Calculated properties

Task: estimate the DFT (LDA) result for tetragonal LaRu2AsP in No. 107.
Answer: cell volume 173.3 Å³, number of formula units Z 2 and volume per atom 17.33 Å³

Q: What does DFT-PBEsol give for Ruddlesden-Popper Sr2ZrO4 in I4/mmm?
A: The volume of the unit cell is 213.2 Å³ and the number of formula units Z is 2.

Q: What does DFT-r2SCAN give for tetragonal Cu2CdZrSe4 in No. 121?
A: The unit cell volume is 392.9 Å³ and the number of formula units Z is 2.

Q: What does DFT-PBEsol give for monoclinic Co4Fe4PdPt3Ni4 in No. 12?
A: The volume of the conventional unit cell (32 atoms) is 384.0 Å³.

Q: What does OFR2 give for Zr2CO in R-3m?
A: The volume of the unit cell (hexagonal axes) is 150.0 Å³ and the number of formula units Z is 3.

Q: What does MACE-MPA-0 (machine-learned potential) give for monoclinic LiCu4BiO4 in No. 5?
A: The cell volume is 283.8 Å³ and the number of formula units Z is 2.

Task: estimate the DFT-HSE06 result for Rh4As4Se3S in Cm.
Answer: unit-cell volume 422.7 Å³, number of formula units Z 2 and volume per atom 17.61 Å³

Task: estimate the DFT-r2SCAN result for cubic Ba2InVO6 in No. 225.
Answer: volume of the conventional unit cell 536.0 Å³, number of formula units Z 4 and volume per atom 13.40 Å³